Simulation summary

[r2SCAN] BaMg3(P2O7)2 (space group P21/c): energy of formation = -2.84 eV/atom
[PET-OMat-S (machine-learned potential)] MgZrCo4 (space group No. 216): energy of formation = -0.23 eV/atom
[r2SCAN] AuSb2As (space group Pmm2): unscreened plasma energy of free electrons = 6.98 eV, least unscreened plasma energy over polarisations = 6.22 eV, lowest plasmon = 15.93 eV, plasmonic quality −ε1/ε2 at 633 nm = 0.48, sunlight absorbed by an opaque piece = 23 %, daylight through a 10 nm film = 11 %
[r²SCAN+U+rVV10] Mg3CoCl8 (space group No. 166): energy above hull = 2 meV/atom, density = 2.64 g/cm³
[r²SCAN+U shifted to the HSE06 gap] ZnCr2O6 (space group C2/m): refractive index at long wavelengths = 2.26, electronic permittivity = 5.10, refractive index at 589 nm = 2.41, birefringence at long wavelengths = 0.189, birefringence at 589 nm = 0.226, onset of direct absorption at 1 per μm = 2.87 eV
[HSE06@PBE] CdZnTe2 (space group R3m), -1% biaxial strain in the (0001) plane: computed band gap = 1.60 eV
[r²SCAN+D3] γ-tin nitride: elastic constant C33 = 288 GPa, elastic constant C44 = 143 GPa, elastic constant C66 = 143 GPa
[r2SCAN] NdPtGe2 (space group No. 71): resistivity times mean free path along worst axis = 42.0 ×10⁻¹⁶ Ω m²
[r2SCAN] TlZn3GaO6 (space group R3m): energy of formation = -1.53 eV/atom
[r2SCAN] La2YGe2 (space group C2/m): resistivity times mean free path along worst axis = 191 ×10⁻¹⁶ Ω m²
[HSE06] In(NH3)2F3 (space group No. 12): computed least direct gap = 6.69 eV, computed band gap with spin-orbit coupling = 6.17 eV
[r2SCAN] ordered Rb0.5K0.5AlSn (space group No. 99): plasma frequency = 2.69 eV, rms Fermi velocity = 6.91 ×10⁵ m/s, resistivity times mean free path = 51.9 ×10⁻¹⁶ Ω m², lowest plasma frequency = 0.25 eV, highest plasma frequency = 3.29 eV, resistivity times mean free path along best axis = 34.7 ×10⁻¹⁶ Ω m²